Calculated properties

formula; symmetry; functional; result
F9 Ni2 Sr1 Tl3; No. 164; r²SCAN+U; "V_zz(Sr) -6.26 ×10²¹ V/m²; EFG asymmetry parameter η at the Sr site 0.00; magnitude of the Sr quadrupole coupling constant 46.2 MHz; highest-frequency Sr NQR line 7.70 MHz; V_zz(Ni) 0.16 ×10²¹ V/m²; EFG asymmetry parameter η at the Ni site 0.00"
Na2NpVO6; C2/m; r²SCAN+U; "V_zz(Na) -0.66 ×10²¹ V/m²; EFG asymmetry parameter η at the Na site 0.17; magnitude of the Na quadrupole coupling constant 1.65 MHz; highest-frequency Na NQR line 0.829 MHz; V_zz(V) -1.94 ×10²¹ V/m²; EFG asymmetry parameter η at the V site 0.03"
Cs2 N2 Tb6 Te7; No. 12; r²SCAN+rVV10; "V_zz(Cs) 6.77 ×10²¹ V/m²; EFG asymmetry parameter η at the Cs site 0.29; magnitude of the Cs quadrupole coupling constant 0.561 MHz; highest-frequency Cs NQR line 0.119 MHz; V_zz(N) 1.66 ×10²¹ V/m²; EFG asymmetry parameter η at the N site 0.86"
P1 Rh1 Th1; No. 194; r²SCAN; "V_zz(Th) -4.69 ×10²¹ V/m²; EFG asymmetry parameter η at the Th site 0.00; magnitude of the Th quadrupole coupling constant 353 MHz; highest-frequency Th NQR line 106 MHz; V_zz(Rh) 18.8 ×10²¹ V/m²; EFG asymmetry parameter η at the Rh site 0.00"
Cl6 Li1 Pb1 V1; No. 149; r²SCAN+U; "V_zz(Li) 0.007 ×10²¹ V/m²; EFG asymmetry parameter η at the Li site 0.00; magnitude of the Li quadrupole coupling constant 0.0068 MHz; highest-frequency Li NQR line 0.0034 MHz; V_zz(Pb) -4.38 ×10²¹ V/m²; EFG asymmetry parameter η at the Pb site 0.00"
Co5 Ga2 V1; No. 139; r²SCAN; "V_zz(V) 1.22 ×10²¹ V/m²; EFG asymmetry parameter η at the V site 0.00; magnitude of the V quadrupole coupling constant 1.54 MHz; highest-frequency V NQR line 0.329 MHz; V_zz(Ga) -3.56 ×10²¹ V/m²; EFG asymmetry parameter η at the Ga site 0.00"
C₁₁H₆As₂Fe₃O₉; No. 36; r²SCAN+rVV10; "V_zz(As) -8.52 ×10²¹ V/m²; EFG asymmetry parameter η at the As site 0.89; magnitude of the As quadrupole coupling constant 64.1 MHz; highest-frequency As NQR line 36.0 MHz"
Br1 Sb1 Se1; No. 62; r²SCAN+rVV10; "V_zz(Sb) -18.5 ×10²¹ V/m²; EFG asymmetry parameter η at the Sb site 0.17; magnitude of the Sb quadrupole coupling constant 243 MHz; highest-frequency Sb NQR line 72.3 MHz; V_zz(Se) 10.7 ×10²¹ V/m²; EFG asymmetry parameter η at the Se site 0.69"
V1 Zn4 Zr1; No. 216; r²SCAN; "V_zz(Zr) 0.00 ×10²¹ V/m²; V_zz(V) 0.00 ×10²¹ V/m²; V_zz(Zn) 0.93 ×10²¹ V/m²; EFG asymmetry parameter η at the Zn site 0.00; magnitude of the Zn quadrupole coupling constant 2.75 MHz; highest-frequency Zn NQR line 0.824 MHz"
Cl1 F2 Hg1 Rb1; No. 123; r²SCAN; "V_zz(Rb) 2.34 ×10²¹ V/m²; EFG asymmetry parameter η at the Rb site 0.00; magnitude of the Rb quadrupole coupling constant 7.56 MHz; highest-frequency Rb NQR line 3.78 MHz; V_zz(Cl) 15.0 ×10²¹ V/m²; EFG asymmetry parameter η at the Cl site 0.00"
Cl6 Li1 Mn1 Sr1; No. 5; r²SCAN+U+rVV10; "V_zz(Li) 0.07 ×10²¹ V/m²; EFG asymmetry parameter η at the Li site 0.49; magnitude of the Li quadrupole coupling constant 0.067 MHz; highest-frequency Li NQR line 0.035 MHz; V_zz(Sr) -2.60 ×10²¹ V/m²; EFG asymmetry parameter η at the Sr site 0.54"
Al3 Ge2 Mg3 Zn1; No. 189; r²SCAN; "V_zz(Mg) 0.26 ×10²¹ V/m²; EFG asymmetry parameter η at the Mg site 0.04; magnitude of the Mg quadrupole coupling constant 1.27 MHz; highest-frequency Mg NQR line 0.381 MHz; V_zz(Zn) -1.06 ×10²¹ V/m²; EFG asymmetry parameter η at the Zn site 0.00"
CaGe3Cl8; Cm; r²SCAN+rVV10; "V_zz(Ca) -1.06 ×10²¹ V/m²; EFG asymmetry parameter η at the Ca site 0.27; magnitude of the Ca quadrupole coupling constant 1.05 MHz; highest-frequency Ca NQR line 0.223 MHz"
Cu2 Hg1 S2 Sn1 Te2; No. 42; r²SCAN+rVV10; "V_zz(Te) -37.7 ×10²¹ V/m²; EFG asymmetry parameter η at the Te site 0.97; V_zz(S) 9.33 ×10²¹ V/m²; EFG asymmetry parameter η at the S site 0.06; magnitude of the S quadrupole coupling constant 15.7 MHz; highest-frequency S NQR line 7.83 MHz"
Ga1 Ge3 Pd4 Y2; No. 115; r²SCAN; "V_zz(Y) 2.56 ×10²¹ V/m²; EFG asymmetry parameter η at the Y site 0.64; V_zz(Ga) -5.18 ×10²¹ V/m²; EFG asymmetry parameter η at the Ga site 0.00; magnitude of the Ga quadrupole coupling constant 21.4 MHz; highest-frequency Ga NQR line 10.7 MHz"
Pd2ZrSn; P63/mmc; r²SCAN; "V_zz(Pd) -2.94 ×10²¹ V/m²; EFG asymmetry parameter η at the Pd site 0.00; magnitude of the Pd quadrupole coupling constant 46.9 MHz; highest-frequency Pd NQR line 14.1 MHz; V_zz(Zr) -5.74 ×10²¹ V/m²; EFG asymmetry parameter η at the Zr site 0.00"